The Mössbauer hyperfine parameters of 119Sn in La$_{2}$PdPtSn$_{4}$ (space group Amm2) was studied in DFT (r2SCAN), where its average isomer shift relative to CaSnO$_{3}$ or SnO$_{2}$ equals 1.79 mm/s.